First-principles data

compound & symmetry & theory & result \\
\hline
K₃LiMn₂Cl₉ & P3̄m1 & r²SCAN+U & lithium electric field gradient (Vzz) -0.01 ×10²¹ V/m²; manganese electric field gradient (Vzz) 0.48 ×10²¹ V/m²; (Vxx − Vyy)/Vzz at the Mn site 0.00; Mn quadrupolar coupling constant CQ (absolute value) 3.82 MHz; highest NQR transition frequency for Mn 1.15 MHz \\
KPr(SO₄)₂ & P1̄ & DFT-r2SCAN & potassium electric field gradient (Vzz) 2.00 ×10²¹ V/m²; (Vxx − Vyy)/Vzz at the K site 0.50; K quadrupolar coupling constant CQ (absolute value) 2.92 MHz; highest NQR transition frequency for K 1.52 MHz \\
La₂Pd₄AuP₃ & P4̄m2 & DFT-r2SCAN & lanthanum electric field gradient (Vzz) 1.09 ×10²¹ V/m²; La quadrupolar coupling constant CQ (absolute value) 5.44 MHz; highest NQR transition frequency for La 1.15 MHz \\
Li₄Ga₃Si₃O₁₂Cl sodalite & - & DFT-r2SCAN & lithium electric field gradient (Vzz) 0.024 ×10²¹ V/m²; (Vxx − Vyy)/Vzz at the Li site 0.00; Li quadrupolar coupling constant CQ (absolute value) 0.024 MHz; highest NQR transition frequency for Li 0.012 MHz; gallium electric field gradient (Vzz) -1.09 ×10²¹ V/m²; (Vxx − Vyy)/Vzz at the Ga site 0.00 \\
tantalum diselenide (TaSe₂) & C2/m & r²SCAN+rVV10 & tantalum electric field gradient (Vzz) -31.0 ×10²¹ V/m²; (Vxx − Vyy)/Vzz at the Ta site 0.58; Ta quadrupolar coupling constant CQ (absolute value) 2374 MHz; highest NQR transition frequency for Ta 491 MHz \\
Cr₂SbS₂ & P2₁/m & DFT-r2SCAN & antimony electric field gradient (Vzz) -23.5 ×10²¹ V/m²; (Vxx − Vyy)/Vzz at the Sb site 0.08; Sb quadrupolar coupling constant CQ (absolute value) 308 MHz; highest NQR transition frequency for Sb 92.3 MHz \\
LaYPd₄Si₄ & P4/mmm & DFT-r2SCAN & lanthanum electric field gradient (Vzz) 1.38 ×10²¹ V/m²; (Vxx − Vyy)/Vzz at the La site 0.00; La quadrupolar coupling constant CQ (absolute value) 6.87 MHz; highest NQR transition frequency for La 1.47 MHz; yttrium electric field gradient (Vzz) -1.22 ×10²¹ V/m²; (Vxx − Vyy)/Vzz at the Y site 0.00 \\
Sc2Fe3Si & R-3m & DFT-r2SCAN & silicon electric field gradient (Vzz) -1.69 ×10²¹ V/m²; (Vxx − Vyy)/Vzz at the Si site 0.00 \\
RbPuO₃ & Pm3̄m & r²SCAN+U & rubidium electric field gradient (Vzz) 0.00 ×10²¹ V/m²; plutonium electric field gradient (Vzz) 0.00 ×10²¹ V/m²; oxygen electric field gradient (Vzz) 5.74 ×10²¹ V/m²; (Vxx − Vyy)/Vzz at the O site 0.00; O quadrupolar coupling constant CQ (absolute value) 3.55 MHz; highest NQR transition frequency for O 1.07 MHz \\
Ti₄Nb₃Al & P4/mmm & DFT-r2SCAN & titanium electric field gradient (Vzz) -0.88 ×10²¹ V/m²; (Vxx − Vyy)/Vzz at the Ti site 0.11; Ti quadrupolar coupling constant CQ (absolute value) 5.24 MHz; highest NQR transition frequency for Ti 1.12 MHz; aluminum electric field gradient (Vzz) 0.02 ×10²¹ V/m² \\
Ca₂PdAu₃ & Pmm2 & DFT-r2SCAN & palladium electric field gradient (Vzz) 3.43 ×10²¹ V/m²; (Vxx − Vyy)/Vzz at the Pd site 0.04; Pd quadrupolar coupling constant CQ (absolute value) 54.7 MHz; highest NQR transition frequency for Pd 16.4 MHz \\
CaAgIn₆ & P4/mmm & DFT-r2SCAN & calcium electric field gradient (Vzz) 0.89 ×10²¹ V/m²; (Vxx − Vyy)/Vzz at the Ca site 0.00; Ca quadrupolar coupling constant CQ (absolute value) 0.874 MHz; highest NQR transition frequency for Ca 0.187 MHz; silver electric field gradient (Vzz) 0.66 ×10²¹ V/m²; (Vxx − Vyy)/Vzz at the Ag site 0.00 \\
Sc12NiIn3 & P4/mmm & DFT-r2SCAN & nickel electric field gradient (Vzz) 0.88 ×10²¹ V/m²; (Vxx − Vyy)/Vzz at the Ni site 0.00; Ni quadrupolar coupling constant CQ (absolute value) 3.43 MHz; highest NQR transition frequency for Ni 1.72 MHz \\
Mg₂AgZn & Pmmm & DFT-r2SCAN & magnesium electric field gradient (Vzz) 0.03 ×10²¹ V/m²; silver electric field gradient (Vzz) -0.32 ×10²¹ V/m²; (Vxx − Vyy)/Vzz at the Ag site 0.49; zinc electric field gradient (Vzz) -0.34 ×10²¹ V/m²; (Vxx − Vyy)/Vzz at the Zn site 0.22; Zn quadrupolar coupling constant CQ (absolute value) 1.02 MHz \\
thallium(I) arsenate (Tl₃AsO₄) & P6₃ & DFT-r2SCAN & thallium electric field gradient (Vzz) -15.4 ×10²¹ V/m²; (Vxx − Vyy)/Vzz at the Tl site 0.09; arsenic electric field gradient (Vzz) 2.52 ×10²¹ V/m²; (Vxx − Vyy)/Vzz at the As site 0.00; As quadrupolar coupling constant CQ (absolute value) 18.9 MHz; highest NQR transition frequency for As 9.46 MHz \\
Sr₄BiTe₃ & Pm3̄m & r²SCAN+rVV10 & bismuth electric field gradient (Vzz) 0.00 ×10²¹ V/m²; tellurium electric field gradient (Vzz) -2.45 ×10²¹ V/m²; (Vxx − Vyy)/Vzz at the Te site 0.00 \\
K3CaNi2F9 & P-3m1 & r²SCAN+U & calcium electric field gradient (Vzz) -0.96 ×10²¹ V/m²; (Vxx − Vyy)/Vzz at the Ca site 0.00; Ca quadrupolar coupling constant CQ (absolute value) 0.949 MHz; highest NQR transition frequency for Ca 0.203 MHz; nickel electric field gradient (Vzz) 0.045 ×10²¹ V/m²; (Vxx − Vyy)/Vzz at the Ni site 0.00 \\
CoNi₂Cu & R3̄m & DFT-r2SCAN & cobalt electric field gradient (Vzz) 2.89 ×10²¹ V/m²; (Vxx − Vyy)/Vzz at the Co site 0.00; Co quadrupolar coupling constant CQ (absolute value) 29.4 MHz; highest NQR transition frequency for Co 6.30 MHz; nickel electric field gradient (Vzz) -0.20 ×10²¹ V/m²; (Vxx − Vyy)/Vzz at the Ni site 0.00 \\
CuGe₃P₄ & Pmn2₁ & DFT-r2SCAN & copper electric field gradient (Vzz) -1.75 ×10²¹ V/m²; (Vxx − Vyy)/Vzz at the Cu site 0.20; Cu quadrupolar coupling constant CQ (absolute value) 9.33 MHz; highest NQR transition frequency for Cu 4.69 MHz \\
Rb2VSe2S & C2/m & r²SCAN+rVV10 & vanadium electric field gradient (Vzz) 6.64 ×10²¹ V/m²; (Vxx − Vyy)/Vzz at the V site 0.43; V quadrupolar coupling constant CQ (absolute value) 8.35 MHz; highest NQR transition frequency for V 1.75 MHz; sulfur electric field gradient (Vzz) -1.90 ×10²¹ V/m²; (Vxx − Vyy)/Vzz at the S site 0.37 \\
SrAgAl₂ & R3m & DFT-r2SCAN & strontium electric field gradient (Vzz) -2.73 ×10²¹ V/m²; (Vxx − Vyy)/Vzz at the Sr site 0.00; Sr quadrupolar coupling constant CQ (absolute value) 20.2 MHz; highest NQR transition frequency for Sr 3.36 MHz; silver electric field gradient (Vzz) 9.04 ×10²¹ V/m²; (Vxx − Vyy)/Vzz at the Ag site 0.00 \\
BaPtCuAl5 & Imm2 & DFT-r2SCAN & barium electric field gradient (Vzz) 11.0 ×10²¹ V/m²; (Vxx − Vyy)/Vzz at the Ba site 0.25; Ba quadrupolar coupling constant CQ (absolute value) 62.7 MHz; highest NQR transition frequency for Ba 31.7 MHz \\
zinc diarsenide (ZnAs₂) & P4₃2₁2 & DFT-r2SCAN & zinc electric field gradient (Vzz) -1.42 ×10²¹ V/m²; (Vxx − Vyy)/Vzz at the Zn site 0.11; Zn quadrupolar coupling constant CQ (absolute value) 4.19 MHz; highest NQR transition frequency for Zn 1.25 MHz \\
Sr₂Rh₅As₄ & Fmmm & DFT-r2SCAN & strontium electric field gradient (Vzz) 2.88 ×10²¹ V/m²; (Vxx − Vyy)/Vzz at the Sr site 0.77; Sr quadrupolar coupling constant CQ (absolute value) 21.3 MHz; highest NQR transition frequency for Sr 3.37 MHz; arsenic electric field gradient (Vzz) -10.3 ×10²¹ V/m²; (Vxx − Vyy)/Vzz at the As site 0.41 \\
Ra2CaUO6 & C2/m & DFT-r2SCAN & radium electric field gradient (Vzz) -6.29 ×10²¹ V/m²; (Vxx − Vyy)/Vzz at the Ra site 0.65; calcium electric field gradient (Vzz) -0.28 ×10²¹ V/m²; (Vxx − Vyy)/Vzz at the Ca site 0.86; Ca quadrupolar coupling constant CQ (absolute value) 0.274 MHz; highest NQR transition frequency for Ca 0.054 MHz \\
Rh₃SnH & Pm3̄m & DFT-r2SCAN & rhodium electric field gradient (Vzz) -2.27 ×10²¹ V/m²; (Vxx − Vyy)/Vzz at the Rh site 0.00; tin electric field gradient (Vzz) 0.00 ×10²¹ V/m²; hydrogen electric field gradient (Vzz) 0.00 ×10²¹ V/m² \\
MgTiCuIn & P4mm & DFT-r2SCAN & magnesium electric field gradient (Vzz) 0.01 ×10²¹ V/m²; titanium electric field gradient (Vzz) 1.71 ×10²¹ V/m²; (Vxx − Vyy)/Vzz at the Ti site 0.00; Ti quadrupolar coupling constant CQ (absolute value) 10.2 MHz; highest NQR transition frequency for Ti 2.19 MHz; copper electric field gradient (Vzz) 1.82 ×10²¹ V/m² \\
Y₂Fe₆Ge₃ & P6̄2m & DFT-r2SCAN & yttrium electric field gradient (Vzz) -1.18 ×10²¹ V/m²; (Vxx − Vyy)/Vzz at the Y site 0.90; germanium electric field gradient (Vzz) 2.36 ×10²¹ V/m²; (Vxx − Vyy)/Vzz at the Ge site 0.34; Ge quadrupolar coupling constant CQ (absolute value) 11.2 MHz; highest NQR transition frequency for Ge 1.85 MHz \\
C₁₆H₂₀CaO₁₂P₂ & P1̄ & r²SCAN+rVV10 & calcium electric field gradient (Vzz) -1.07 ×10²¹ V/m²; (Vxx − Vyy)/Vzz at the Ca site 0.83; Ca quadrupolar coupling constant CQ (absolute value) 1.06 MHz; highest NQR transition frequency for Ca 0.210 MHz; phosphorus electric field gradient (Vzz) 5.06 ×10²¹ V/m²; (Vxx − Vyy)/Vzz at the P site 0.39 \\
MnFeAlB₂ & Amm2 & DFT-r2SCAN & aluminum electric field gradient (Vzz) -0.90 ×10²¹ V/m²; (Vxx − Vyy)/Vzz at the Al site 0.03; Al quadrupolar coupling constant CQ (absolute value) 3.20 MHz; highest NQR transition frequency for Al 0.961 MHz \\
Y₂Zn₂Sn & P4/mbm & DFT-r2SCAN & tin electric field gradient (Vzz) -8.22 ×10²¹ V/m²; (Vxx − Vyy)/Vzz at the Sn site 0.00 \\
Rb₂K₅O₂Br₃ & I4/mmm & r²SCAN+rVV10 & rubidium electric field gradient (Vzz) -9.44 ×10²¹ V/m²; (Vxx − Vyy)/Vzz at the Rb site 0.00; Rb quadrupolar coupling constant CQ (absolute value) 30.5 MHz; highest NQR transition frequency for Rb 15.2 MHz; oxygen electric field gradient (Vzz) 0.33 ×10²¹ V/m²; (Vxx − Vyy)/Vzz at the O site 0.00 \\